DFT results

* Zr2Ti2C3N (space group R-3m): PBEsol unit cell volume (hexagonal axes) 268.0 Å³, number of formula units Z 3
* WBSe3 (space group P-3m1): HSE06+D3 unit cell volume (10 atoms) 174.8 Å³, volume per atom 17.48 Å³
* GeSiCSn (space group P3m1): PBEsol unit cell volume 73.30 Å³, number of atoms in the cell 4
* Mn2FeCo (space group Imm2): PBEsol unit cell volume 85.89 Å³, number of formula units Z 2, volume per atom 10.74 Å³